{"compound": "Cs(NH3)NH2", "space_group": "Pnma", "system": "Ba on Cs's site", "method": "r2SCAN with HSE06 band edges", "remark": "further charges may be stable", "(0/+1) level relative to the valence band maximum [eV]": 3.81, "(0/+1) level's depth below the conduction band minimum [eV]": 0.12}